Computed values

Calculations on orthorhombic Sr5Si2As6 (Pbam, #55) with r2SCAN + SOC yield a valence-band spin-splitting energy of 0.00 meV, a spin-splitting coefficient αVB of 0.00 eV Å, a SOC-induced conduction-band spin splitting of 0.00 meV and a spin-splitting strength α in the conduction band of 0.00 eV Å. Calculations on monoclinic Ba2BiCmO6 (P2_1/c, #14) with DFT (r2SCAN) yield an average volume per atom of 16.5 A^3/atom. Calculations on monoclinic C2H6O6Zn (P2_1/c, #14) with r2SCAN+rVV10 yield a hole mass parallel to the c-axis of 1.1 mₑ and an effective mass of holes in the b direction of 2.6 mₑ. With DFT (r2SCAN), we obtain for tetragonal Ca2PtN2 (I4/mmm, #139) a rate of change of the band gap with pressure of -13.4 meV/GPa, a calculated V(dE_g/dV) of 1.22 eV, a calculated hydrostatic deformation potential of the lowest direct gap (dE/d ln V) of 0.96 eV, a d(log moment)/d(log volume) of 0.32 and an inverse volume compressibility of 90.6 GPa. Calculations on tetragonal ordered Mg0.2Zn0.8Te (I-4, #82) with DFT (r2SCAN) yield a formation energy of -0.66 eV atom⁻¹. With r2SCAN with HSE06 band edges, we obtain for Si replacing B in rhombohedral NaBS2 (R-3c, #167) (in the growth that favours it most) a formation energy for EF in the middle of the band gap of 2.22 eV. Calculations on rhombohedral Rb3TaTe3Se (R3m, #160) with r2SCAN+rVV10 yield a net magnetization of 0.00 μB per atom. With r2SCAN+rVV10, we obtain for rhombohedral Rb2Zn3F8(11-20) (R-3m, #166) (remark: perhaps lowered by a distortion) a surface formation energy of 0.45 J/m^2.